First-principles data

formula; symmetry; theory; result
RbNa2ScI6; R3; r2SCAN+rVV10; "absolute value of eQV_zz/h at the scandium nucleus 1.10 MHz; highest nuclear quadrupole resonance frequency of scandium 0.236 MHz"
LaScPd2Ge2; P-3m1; r2SCAN meta-GGA; "absolute value of eQV_zz/h at the scandium nucleus 12.0 MHz; highest nuclear quadrupole resonance frequency of scandium 2.57 MHz; Pd-site Vzz 8.28 ×10²¹ V/m²; EFG asymmetry parameter η at the Pd site 0.00; absolute value of eQV_zz/h at the palladium nucleus 132 MHz; highest nuclear quadrupole resonance frequency of palladium 39.6 MHz"